MACE-MPA-0+D3(BJ) (machine-learned potential) gives AgP$_2$ScSe$_6$ (P$\bar{3}$1c) a volume of the conventional unit cell (Z = 2) of 465.4 Å³. TM predicts that Au4Cu (I4/mmm) has a cell volume V of 159.4 Å³ and a number of atoms in the cell of 10. SevenNet-l3i5 (machine-learned potential) gives In$_3$Li$_2$NaNb$_3$Rh$_3$ (Imm2) a conventional cell volume of 400.6 Å³ and a number of formula units Z of 2. DFT-r2SCAN predicts that AlIr$_4$Sc$_2$Si$_3$ (P$\bar{4}$m2) has a volume of the unit cell of 160.1 Å³, a number of formula units Z of 1 and a volume per atom of 16.01 Å³. DFT-r2SCAN predicts that MoNb$_4$Ta$_4$ (I4/mmm) has a unit cell volume (Z = 2) of 318.4 Å³. DFT-r2SCAN gives AuCuIn$_2$Se$_4$ (I$\bar{4}$) a cell volume V of 416.9 Å³, a number of atoms in the cell of 16 and a volume per atom of 26.05 Å³. BEEF-vdW gives CdO$_6$PbTe (P312) a volume of the unit cell (Z = 1) of 129.0 Å³. r2SCAN+rVV10 predicts that NiO$_6$Sc$_2$V (R3) has a unit cell volume (hexagonal axes, 30 atoms) of 315.5 Å³. DFT-PBE predicts that MgO (Fm-3m) has a unit cell volume (Z = 4) of 76.76 Å³ and a volume per atom of 9.595 Å³. DFT-HSE06 gives L12 NbCo3 (Pm-3m) a conventional cell volume (Z = 1) of 46.00 Å³ and a volume per atom of 11.50 Å³. r2SCAN+rVV10 predicts that Bi3IrI2 (C2/m) has a cell volume V of 777.6 Å³ and a number of formula units Z of 4. DFT-r2SCAN predicts that NOTi$_8$ (P4/mmm) has a unit cell volume (Z = 1) of 142.4 Å³ and a volume per atom of 14.24 Å³. r2SCAN+D3(BJ) gives Al$_2$S$_2$Se$_3$Zn$_2$ (P$\bar{3}$m1) a volume of the conventional unit cell of 188.7 Å³ and a number of formula units Z of 1. DFT (LDA) gives SiTi (Fm$\bar{3}$m) a cell volume of 124.6 Å³ and a number of formula units Z of 4. PET-MAD-S 1.6 (machine-learned potential) predicts that AlP (P4$_2$/mnm) has a cell volume V of 172.2 Å³ and a number of atoms in the cell of 8. DFT-r2SCAN predicts that Ag$_{10}$Mg$_3$Y$_4$ (Cmce) has a unit cell volume of 1402 Å³, a number of atoms in the cell of 68 and a volume per atom of 20.62 Å³.